Computed values

C$_{3}$BrN [P2$_{1}$/m], under an applied pressure of 2 GPa by rev-vdW-DF2 -> V/N 16.1 Å3/atom
Cs$_{2}$LiRuH$_{6}$ [P$\bar{3}$m1] by HSE06 -> highest Ru on-site moment magnitude within atom-centered spheres 0.52 Bohr magnetons